DFT results

According to PBEsol+DMFT, HfMgNi₄ in F-43m has an electronic heat capacity coefficient γ of 12.540 mJ/(mol K²).

According to DFT (r2SCAN), BCoNb in P2₁/m has an energy above hull of 30 meV/atom, a cohesive energy of 6.32 eV/atom, a states at Fermi level of 0.41 per eV per atom, an unenhanced Sommerfeld coefficient of 2.91 mJ/(mol K²) and a density of 8.24 g/cm³.

According to PBEsol+DMFT, Ag₄CuRh in Pmmm has an electronic heat capacity coefficient γ of 14.424 mJ/(mol K²).

At the r2SCAN+rVV10 level, 57.9MgO·22.4Al₂O₃·9.2B₂O₃·10.5SiO₂ glass (remark: a learned potential made the glass) shows a vibrational entropy at 300 K of 1.71 k_B per atom and a zero-point energy of 91.5 meV/atom.

At the DFT (PBEsol) level, hafnium titanate (HfTiO4) in P2/c shows a lowest optical phonon at the zone centre (negative if imaginary) of 107.3 cm⁻¹, a mean linear thermal expansion coefficient at 300 K of 2.353 10⁻⁶/K, a mean Grüneisen parameter at 300 K of 0.532, a heat capacity at constant pressure at 300 K of 113.16 J/(mol K) and an entropy at 298.15 K of 112.68 J/(mol K).

According to DFT (r2SCAN), Co₆LiP₄ in P-6m2 has an energy above hull of 0.0 meV/atom, a cohesive energy of 4.51 eV/atom, a states at Fermi level of 0.34 per eV per atom, an unenhanced Sommerfeld coefficient of 8.8 mJ/(mol K²) and a density of 6.67 g/cm³.

According to PBEsol+DMFT at 600 K with a fixed double counting, B₈Ni₈Sr₃ in C2/m has a magnetic ions' share of the states at the poorer edge of the gap by DMFT, taken as 0 if there is no gap or a wide band sets it of 0.00 % and an electronic heat capacity coefficient by DMFT of 17 mJ/(mol K²).

At the r2SCAN+rVV10 level, As₂STe₃Y₆ in C2/m shows an energy above hull of 25 meV/atom, a cohesive energy of 5.39 eV/atom, a states at Fermi level of 0.33 per eV per atom, an unenhanced Sommerfeld coefficient of 9.2 mJ/(mol K²), a density of 5.84 g/cm³ and a formation energy with spin-orbit coupling of -1.823 eV/atom.

At the r2SCAN+rVV10 level, Zn3Te2Se in Cc shows a vibrational entropy (50 K) of 35.4 J/(mol K), a vibrational entropy (100 K) of 92.4 J/(mol K), a vibrational entropy (200 K) of 178.2 J/(mol K), a vibrational entropy (298 K) of 234.6 J/(mol K), a vibrational entropy (600 K) of 336.6 J/(mol K) and a vibrational entropy (1000 K) of 412.8 J/(mol K).

At the PBEsol+DMFT level, AsCaCo₂P in I4mm shows an electronic heat capacity coefficient γ of 25.460 mJ/(mol K²).

At the r2SCAN+rVV10 level, rhodium(IV) fluoride (RhF4) in P2₁/c shows a vibrational entropy (50 K) of 9.0 J/(mol K), a vibrational entropy (100 K) of 30.5 J/(mol K), a vibrational entropy (200 K) of 74.5 J/(mol K), a vibrational entropy (298 K) of 111.0 J/(mol K), a vibrational entropy (600 K) of 187.5 J/(mol K) and a vibrational entropy (1000 K) of 248.5 J/(mol K).

According to PBEsol+DMFT, NbNi8 in I4/mmm has an electronic heat capacity coefficient γ of 45.522 mJ/(mol K²).